Simulation summary

Q: What does r2SCAN+D3(BJ) give for triclinic Sr2MgAlIn2 [P1, no. 1]?
A: The unit cell volume (6 atoms) is 169.9 Å³.

Task: estimate the SevenNet-0 (machine-learned potential) result for trigonal In3AsSb2 [P3m1, no. 156].
Answer: unit cell volume 205.1 Å³ and number of atoms in the cell 6

Task: estimate the r²SCAN result for arsenopyrite-type FeAsTe.
Answer: unit cell volume (12 atoms) 216.0 Å³ and volume per atom 18.00 Å³

Task: estimate the r²SCAN result for orthorhombic AgSn2Sb [Imma, no. 74].
Answer: unit cell volume (Z = 8) 843.1 Å³ and volume per atom 26.35 Å³

Task: estimate the HSE result for monoclinic YInSe3 [P21/m, no. 11].
Answer: unit cell volume (10 atoms) 312.8 Å³

Q: What does r²SCAN give for WMoF6 [P21/c]?
A: The unit cell volume (16 atoms) is 226.4 Å³.

Q: What does PET-OMAD-S (machine-learned potential) give for orthorhombic BAl2N3 [Imm2, no. 44]?
A: The unit cell volume (Z = 2) is 106.2 Å³.

Q: What does HSE give for BaMgTl3 [I-4m2]?
A: The unit cell volume (10 atoms) is 316.0 Å³.